| crystal | symmetry | method | remark | result |
|---|---|---|---|---|
| Ca3PdS4 | C2/m, No. 12 | r2SCAN+rVV10 | - | unit cell volume (Z = 2) 346.2 Å³ |
| cubic perovskite barium tin oxide | - | PBE+D3 | - | unit cell volume 71.45 Å³; number of formula units Z 1 |
| YFe2N2 | P-3m1, No. 164 | DFT (r2SCAN) | - | unit cell volume 59.55 Å³; number of atoms in the cell 5 |
| galena (PbS) | Fm-3m | DFT (LDA) | - | unit cell volume (8 atoms) 198.6 Å³ |
| TiZrO4 | Pc, No. 7 | DFT (PBEsol) | - | unit cell volume 130.2 Å³; number of formula units Z 2 |
| CdSnSe2 | P-4m2 | MACE-MPA-0 (machine-learned potential) | - | unit cell volume 137.4 Å³; number of formula units Z 1; volume per atom 34.35 Å³ |
| LiInI | I4/mmm, No. 139 | r2SCAN+rVV10 | - | unit cell volume 999.7 Å³; number of formula units Z 12; volume per atom 27.77 Å³ |
| Ti4C3 | R-3m, No. 166 | GFN1-xTB (tight binding) | doubtful: it relaxed to a cell whose proportions differ from the given one's by over 8% | unit cell volume (hexagonal axes, 21 atoms) 262.4 Å³ |